Q: What does WC give for Hf2Pd [I4/mmm] (on the lattice of Hf2Au)?
A: The density of states within about 0.2 eV of the Fermi level is 0.775 states/eV per atom and the mean Fermi velocity is 3.833 10⁵ m/s.

Q: What does r2SCAN meta-GGA give for rhombohedral LuHfHO3 [R3m]?
A: The volume is 11.1 Å³/atom.

Q: What does CHGNet 0.3.0 (machine-learned potential) give for anti-rutile dititanium nitride (under uniaxial strain of +2.4% in the [110] direction, other dimensions fixed)?
A: The energy relative to the unstrained cell is 5.905 meV/atom and the uniaxial stress, positive in tension is 5.885 GPa.

Q: What does r2SCAN meta-GGA give for cubic Li2PdSb [F-43m]?
A: The net magnetic moment is 0.00 μB/atom.